{"compound": "Zr₄CuS₈", "space_group": "F4̄3m", "method": "r2SCAN, for the best-conducting or the mean polarisation", "lowest plasmon resonance energy (max-conductivity or avg. polarization) [eV]": 0.78}
{"compound": "Cd₅Na₇", "space_group": "C2/m", "method": "r2SCAN+rVV10, for the best-conducting or the mean polarisation", "lowest plasmon resonance energy (max-conductivity or avg. polarization) [eV]": 7.62}
{"compound": "NaAl4W3Re4O27", "space_group": "P21", "system": "wavelength: 633, thickness: 10", "method": "r2SCAN, for the best-conducting or the mean polarisation", "lowest plasmon resonance energy (max-conductivity or avg. polarization) [eV]": 1.93}
{"compound": "Ru₃TiO₈", "space_group": "Immm", "method": "r2SCAN, for the best-conducting or the mean polarisation", "remark": "above a zero of ε1 at 1.29 eV that is too damped to count", "lowest plasmon resonance energy (max-conductivity or avg. polarization) [eV]": 10.54}
{"compound": "Nb₃Si", "space_group": "I4̄", "method": "r2SCAN, for the best-conducting or the mean polarisation", "remark": "above a zero of ε1 at 0.43 eV that is too damped to count", "lowest plasmon resonance energy (max-conductivity or avg. polarization) [eV]": 19.94}
{"compound": "ReAlO₄", "space_group": "Cmmm", "method": "r2SCAN, for the best-conducting or the mean polarisation", "remark": "above a zero of ε1 at 0.34 eV that is too damped to count", "lowest plasmon resonance energy (max-conductivity or avg. polarization) [eV]": 21.70}
{"compound": "HfCa₂N₂", "space_group": "R3̄m", "method": "r2SCAN+rVV10, for the best-conducting or the mean polarisation", "lowest plasmon resonance energy (max-conductivity or avg. polarization) [eV]": 2.29}
{"compound": "Y₃SrTe₄", "space_group": "I4/mmm", "method": "r2SCAN, for the best-conducting or the mean polarisation", "lowest plasmon resonance energy (max-conductivity or avg. polarization) [eV]": 2.00}
{"compound": "GaPr₄Ge₃", "space_group": "Pmm2", "system": "wavelength: 633, thickness: 10", "method": "PBEsol, for the best-conducting or the mean polarisation", "remark": "above a zero of ε1 at 0.95 eV that is too damped to count", "lowest plasmon resonance energy (max-conductivity or avg. polarization) [eV]": 13.30}
{"compound": "Hf5Sn3", "space_group": "P63/mcm", "method": "r2SCAN+rVV10, for the best-conducting or the mean polarisation", "remark": "above a zero of ε1 at 1.07 eV that is too damped to count", "lowest plasmon resonance energy (max-conductivity or avg. polarization) [eV]": 16.35}
{"compound": "Cu₂NaTe₂", "space_group": "P3̄m1", "system": "wavelength: 633, thickness: 10", "method": "r2SCAN, for the best-conducting or the mean polarisation", "lowest plasmon resonance energy (max-conductivity or avg. polarization) [eV]": 2.16}
{"compound": "Mg4B2O3", "space_group": "P-3m1", "method": "r2SCAN, for the best-conducting or the mean polarisation", "lowest plasmon resonance energy (max-conductivity or avg. polarization) [eV]": 1.12}
{"compound": "Er2Cu2Pb", "space_group": "Cmmm", "method": "r2SCAN, for the best-conducting or the mean polarisation", "lowest plasmon resonance energy (max-conductivity or avg. polarization) [eV]": 13.55}
{"compound": "HgIn", "space_group": "I41md", "method": "r2SCAN, for the best-conducting or the mean polarisation", "lowest plasmon resonance energy (max-conductivity or avg. polarization) [eV]": 9.73}
{"compound": "Cu₂As", "space_group": "P4/nmm", "method": "r2SCAN+rVV10, for the best-conducting or the mean polarisation", "lowest plasmon resonance energy (max-conductivity or avg. polarization) [eV]": 2.10}